First-principles data

calcium sulfate [P3_121, #152], NM calculation
functional: DFT-r2SCAN
calculated density: 3.01 g/cm^3
crystal binding energy relative to isolated atoms: 5.08 eV/atom
lab value: CaSO4 (Cmcm): cohesive energy = 2887.8 kJ/mol (298 K, standard enthalpy of atomisation); CaSO4 (anhydrite, Cmcm): density = 2.93 g/cm³ (pigment, specific gravity)